Compound & Symmetry & Theory & Result \\
\hline
GaAlNAs & #160 & PET-OMat-S (machine-learned potential) & cell volume (hexagonal axes) 197.9 Å³; number of formula units Z 3 \\
Mg2Al2MnS6 & C2/m & PBEsol & cell volume 386.2 Å³; number of formula units Z 2 \\
Pd₇Ir & #225 & r2SCAN+rVV10 & cell volume (32 atoms) 466.6 Å³ \\
chalcopyrite BeGeN₂ & - & MACE-MPA-0 (machine-learned potential) & cell volume (16 atoms) 151.4 Å³; volume per atom 9.462 Å³ \\